Simulation summary

When orthorhombic Zn$_2$OsMn$_4$TcC in Pmmm, no. 47 is calculated with r2SCAN with spin-orbit coupling, self-consistent, the self-consistent anisotropy constant K in r2SCAN is 5.48 MJ/m³ and the self-consistent anisotropy energy per magnetic atom in r2SCAN is 0.994 meV.